{"compound": "NiAu2", "space_group": "C2/m", "method": "PBEsol+DMFT", "electronic specific heat coefficient [mJ/(mol K²)]": 9.294}
{"compound": "Zr2CoSi", "space_group": "Pmc21", "method": "r2SCAN meta-GGA", "E_above_hull [meV atom⁻¹]": 70, "atomization energy per atom [eV atom⁻¹]": 5.82, "density of states at the Fermi energy [per eV per atom]": 0.52, "bare electronic specific heat coefficient γ [mJ/(mol K²)]": 4.88, "volumetric mass density [g/cm^3]": 6.40}
{"compound": "Ag5(PO4)Te", "space_group": "P4/nmm", "method": "r2SCAN meta-GGA", "S_vib(50 K) [J/(mol K)]": 75, "S_vib(100 K) [J/(mol K)]": 165, "S_vib(200 K) [J/(mol K)]": 292, "S_vib(298 K) [J/(mol K)]": 377, "S_vib(600 K) [J/(mol K)]": 547, "S_vib(1000 K) [J/(mol K)]": 681}
{"compound": "inverse Heusler TiFe2Co", "method": "r2SCAN meta-GGA", "E_above_hull [meV atom⁻¹]": 40, "atomization energy per atom [eV atom⁻¹]": 4.90, "density of states at the Fermi energy [per eV per atom]": 0.47, "bare electronic specific heat coefficient γ [mJ/(mol K²)]": 4.40, "volumetric mass density [g/cm^3]": 7.39}